First-principles data

Zr₂Se₃ (C2/c) was studied in r2SCAN meta-GGA, where its interband contribution to ε_2 at 0.5 eV equals 9.5, its interband contribution to ε_2 at 0.75 eV equals 10, its interband contribution to ε_2 at 1 eV equals 20, its interband contribution to ε_2 at 1.25 eV equals 16, its interband contribution to ε_2 at 1.5 eV equals 8.8 and its interband contribution to ε_2 at 2 eV equals 3.7. Within DFT-LDA, K₂HgSnSe₄ (I-42m) is found to have a harmonic mean of the directional hole effective masses of 0.835 m₀, a polycrystalline shear modulus in the Voigt-Reuss-Hill approximation of 16.01 GPa, a polycrystalline Young's modulus (Hill) of 40.44 GPa, an elastic constant C11 of 48.74 GPa and an elastic constant C12 of 17.21 GPa. Within r2SCAN meta-GGA, Cd₄ZnHgSe₆ (Cm) is found to have a harmonic mean of the directional hole effective masses of 0.183 m₀, a maximum zone-centre vibrational frequency of the computational cell of 205.8 cm^-1 and a ΔH_mix relative to Cd₂HgSe₃ (P3m1) and Cd₂ZnSe₃ (P3m1) of -1.759 meV/atom. Ba₂ScWO₆ (C2/m) was studied in r²SCAN+U, where its energy above hull (E_hull) equals 83 meV/atom and its volumetric mass density equals 6.86 g cm⁻³. Within AM05, cadmium incorporated on the molybdenum sublattice in MoN (P3m1) (1 in 18) (remark: doubtful: it includes the strain energy of another functional's geometry) is found to have a substitutional energy of 2.50 eV. Within r2SCAN meta-GGA, HgB₄O₇ (Pmn2₁) (at 300 K) is found to have a κ-weighted median phonon group velocity for transport along the most conductive direction of 2.4 km/s and a median lifetime of phonons carrying heat along the best-conducting direction of 2.4 ps. An oxygen-on-chlorine antisite in ErMoO₄Cl (C2/m) (in the growth that favours it most) was studied in r²SCAN with HSE06 band edges, where its ΔE_f(q = +1) with the Fermi energy at the VBM equals 0.47 eV, its ΔE_f(q = 0) with the Fermi energy at the VBM equals 2.14 eV and its ΔE_f(q = -1) with the Fermi energy at the VBM equals 4.06 eV. Within r2SCAN meta-GGA, BaSrYSbO6 (F-43m) is found to have an average QTAIM charge of Ba of 1.58 e, an average QTAIM charge of Sr of 1.65 e, an average QTAIM charge of Y of 2.21 e, an average QTAIM charge of Sb of 3.07 e and an average QTAIM charge of O of -1.42 e. Within r²SCAN+rVV10 with HSE06 band edges, tin incorporated on the indium sublattice in LaInGeS₄ (P2₁) (in the growth that favours it most) is found to have a ΔE_f(q = +1) with the Fermi energy at the VBM of -1.05 eV and a ΔE_f(q = -1) with the Fermi energy at the VBM of 1.60 eV. Within HSE06 hybrid DFT, KCu₂InCl₈ (P-1) is found to have a magnitude of the largest Cu magnetic moment within atomic spheres of 0.66 μB and a magnitude of the largest Cl magnetic moment within atomic spheres of 0.15 μB. glassy SiH (atomic ratio Si:H = 76:24, ρ = 2.041 g/cm³) was studied in r²SCAN+rVV10 (remark: a learned potential made the glass; this method failed its lab check; its conductivities tend to be low), where its κ at 300 K in the Allen-Feldman model equals 0.560 W/(m·K) and its 300 K thermal diffusivity equals 0.340 mm²/s. Within r2SCAN meta-GGA, Cd₄TeSeS₂ (I-42m) is found to have an ordinary refractive index of 2.521 and a n (E ∥ c) of 2.515.